Simulation summary

According to r2SCAN, Ca2N3P [Cmce] has a unit cell volume (48 atoms) of 601.4 Å³.
At the PET-OMAD-S (machine-learned potential) level, Au4Ag2Sn3 [C2/m] shows a unit cell volume of 352.6 Å³, a number of atoms in the cell of 18 and a volume per atom of 19.59 Å³.
According to optB88-vdW, AlB2-type niobium diboride [P6/mmm] has a unit cell volume of 28.28 Å³ and a number of atoms in the cell of 3.
According to rev-vdW-DF2, GeHg2Te4 [I-42m] has a unit cell volume (Z = 2) of 498.3 Å³.
According to r2SCAN, AlVO4 (aluminum vanadate) [C2221] has a unit cell volume (Z = 4) of 488.2 Å³.
At the vdW-DF2 level, SrPbAlTaO6 [F-43m] shows a unit cell volume (40 atoms) of 512.2 Å³.
According to MACE-MPA-0 (machine-learned potential), AlCo6Ge5 [Cmmm] has a unit cell volume of 284.0 Å³, a number of formula units Z of 2 and a volume per atom of 11.83 Å³.
At the PBEsol level, Sb2SrZn2 [P-3m1] shows a unit cell volume of 132.3 Å³ and a number of atoms in the cell of 5.
At the r2SCAN level, AuHfNi4 [F-43m] shows a unit cell volume of 307.4 Å³ and a number of atoms in the cell of 24.
According to SevenNet-0 (machine-learned potential), Zn3Sb2 (trizinc diantimonide) [P42/nmc] has a unit cell volume (Z = 8) of 1048 Å³.
According to PBEsol, AlCu2InO4 [P-3m1] has a unit cell volume (8 atoms) of 94.36 Å³.
According to HSE06, AgI6LaLi2 [P-3m1] has a unit cell volume of 533.0 Å³ and a number of formula units Z of 1.
At the r2SCAN level, InTa3W2 [P4/nmm] shows a unit cell volume (Z = 2) of 218.5 Å³.
At the PET-OMAD-S+D3(BJ) (machine-learned potential) level, Ge2I4La3Y [Pm] shows a unit cell volume (10 atoms) of 325.6 Å³ and a volume per atom of 32.56 Å³.
According to optB86b-vdW, BaIrLi2 [Cmcm] has a unit cell volume (16 atoms) of 359.8 Å³.
According to r2SCAN, ScAsO4 [I41/a] has a unit cell volume of 247.7 Å³ and a number of formula units Z of 4.
At the vdW-DF2 level, Co2Cr [P63/mmc] shows a unit cell volume of 68.73 Å³, a number of formula units Z of 2 and a volume per atom of 11.46 Å³.
According to r2SCAN, Co3Ti2Zn2 [R-3m] has a unit cell volume (hexagonal axes, Z = 3) of 279.1 Å³.
According to HSEsol, AgPdSc2 [Fm-3m] has a unit cell volume (16 atoms) of 295.6 Å³.
According to PET-MAD-S 1.6+D3(BJ) (machine-learned potential), MoS2Se2W [P3m1] has a unit cell volume (6 atoms) of 115.7 Å³.
According to PBEsol, AgCu2PSe4 [I-42m] has a unit cell volume of 339.2 Å³ and a number of atoms in the cell of 16.
At the PBE level, LaO6RbSrTe [F-43m] shows a unit cell volume (Z = 4) of 641.1 Å³.
According to r2SCAN, FeGa [P6/mmm] has a unit cell volume of 89.58 Å³, a number of atoms in the cell of 6 and a volume per atom of 14.93 Å³.
At the r2SCAN+rVV10 level, As3CsNiRu2 [Immm] shows a unit cell volume of 682.4 Å³ and a number of atoms in the cell of 28.
At the r2SCAN level, H6LaY2 [P-62m] shows a unit cell volume (9 atoms) of 109.7 Å³ and a volume per atom of 12.19 Å³.
At the PBEsol level, TiS (titanium monosulfide) [P63/mmc] shows a unit cell volume (Z = 2) of 57.12 Å³.
At the r2SCAN level, AuGa2PdSr [P4/nmm] shows a unit cell volume of 206.8 Å³ and a number of formula units Z of 2.
According to EAM (force field), ZrPtNi4 [F-43m] has a unit cell volume of 304.4 Å³ and a number of formula units Z of 4.
At the HISS level, AlGaInSb3 [Cc] shows a unit cell volume (24 atoms) of 730.5 Å³.
According to PBEsol, N3Sc2Y [P21/m] has a unit cell volume of 146.5 Å³ and a number of atoms in the cell of 12.
According to r2SCAN, NiSn [P6/mmm] has a unit cell volume of 102.3 Å³, a number of formula units Z of 3 and a volume per atom of 17.05 Å³.
At the PET-MAD-S 1.6 (machine-learned potential) level, CN3Nb4Ru4 [Amm2] shows a unit cell volume of 289.1 Å³, a number of formula units Z of 2 and a volume per atom of 12.04 Å³.